Computed values

- stibnite (antimony trisulfide): HSE06 calculated direct gap Eg^dir 2.07 eV [observed: smallest direct gap 1.72 eV (single crystal, direct, optical absorption)]
- Sr-Pt-Sn compound Sr2PtSn2 in C2/m: r²SCAN absorptive part ε2 of the interband dielectric function averaged from 800 to 2500 nm 17
- LiN3 (lithium azide) in I4/mcm: LDA effective mass of electrons 1.00 m0
- La-Au-In compound La3Au2In9 in Immm: r²SCAN 5s orbital population per In atom (occupied states) 1.1, centroid of the occupied In 5s PDOS (EF = 0) -5.89 eV, 5p orbital population per In atom (occupied states) 2.1, centroid of the occupied In 5p PDOS (EF = 0) -3.07 eV
- cesium calcium chloride Cs6CaCl8 in R-3: r2SCAN+rVV10 electric field gradient Vzz at Cs 3.53 ×10²¹ V/m², Cs-site field-gradient asymmetry parameter 0.41, magnitude of CQ(Cs) 0.293 MHz, max. NQR freq. (Cs) 0.062 MHz, electric field gradient Vzz at Ca 0.29 ×10²¹ V/m², Ca-site field-gradient asymmetry parameter 0.00
- Ga0.875Al0.125As–Ga0.5In0.5P heterointerface grown on GaAs(110): HSE06 + spin-orbit coupling conduction band offset ΔEc (positive if lower in Ga0.875Al0.125As) 0.106 eV, valence band offset ΔEv (positive if lower in Ga0.5In0.5P) 0.399 eV, calculated bandgap of Ga0.875Al0.125As 1.441 eV, calculated bandgap of Ga0.5In0.5P 1.945 eV
- Al2CO in Pna21, at 600 K: r²SCAN κ_lat (a axis) 12 W/(m·K), lattice thermal conductivity κl in the b direction 15 W/(m·K), lattice thermal conductivity along the c axis 16 W/(m·K)
- calcium silver copper fluoride Ca2AgCuF8 in P-1: r²SCAN hole effective mass mh* at 12° from [100] 15 m0, m* of holes at 14° from the c-axis 18 m0